compound, space group, case, method, remark, result
Si, Fd-3m, "Sb migration by the interstitial mechanism, diamond-cubic, charge +1", DFT-HSE06, "In r2SCAN a form with the displaced host atom further from the guest, or the host further rearranged, lies up to 0.3 eV below the lowest compact form", energy barrier for three-dimensional migration 0.92 eV
hexagonal boron nitride, -, "interstitial Hf (Hfᵢ) diffusion, +2 charge state, unpaired electrons: 2", DFT-HSE06, -, migration barrier within the (0 0 1) plane 0.97 eV
bixbyite scandium(III) oxide, -, "interstitial Sn (Snᵢ) diffusion, +4 charge state", DFT-r2SCAN, -, energy barrier for three-dimensional migration 2.57 eV
AlAs, -, "Cu migration by the interstitial mechanism, zinc-blende, charge +1", DFT-HSE06, -, migration barrier in all three dimensions 0.33 eV